Compound	Symmetry	Method	CBM effective mass [m₀]
monoclinic Mn2O8P2Zn	C2/c	r2SCAN+U	0.48
rhombohedral rubidium lead chloride (RbPbCl3)	R-3c	PBEsol	0.45